| formula | space group | method | result |
|---|---|---|---|
| Au1 S2 Sb1 | P3m1 | PET-MAD-S 1.6 (machine-learned potential) | cell volume V (4 atoms) 104.8 Å³ |
| cubic Laves phase LuFe2 | - | r2SCAN | cell volume V 375.4 Å³; number of atoms in the cell 24 |